formula	space group	method	result
GdBiF6	Pmc2_1, No. 26	DFT-r2SCAN	conventional cell volume (16 atoms) 207.5 Å³
Sc2HfN3	P-3m1	DFT-r2SCAN	conventional cell volume (6 atoms) 68.58 Å³
Nd2S3	Pnma	HSE06+D3	conventional cell volume (20 atoms) 453.6 Å³
CsHf3Bi4Sb	P3m1, No. 156	DFT-r2SCAN	conventional cell volume (Z = 1) 305.0 Å³